Computed values

Sn3AgZr5 [#193]; r2SCAN; volume of the conventional unit cell: 391.7 Å³; number of formula units Z: 2; volume per atom: 21.76 Å³
In2O [Pn-3m]; MACE-MPA-0 (machine-learned potential); unit cell volume: 133.3 Å³; number of formula units Z: 2
Pd3CuSn2 [P4/mmm]; LAK; unit cell volume (6 atoms): 106.4 Å³
V2CdO5Cl2 [#11]; r2SCAN+rVV10; conventional cell volume (Z = 2): 335.0 Å³